compound  space group  functional  Sommerfeld parameter γ [mJ/(mol K²)]
Co2Ir12Ru  I4/m  PBEsol+DMFT  51.38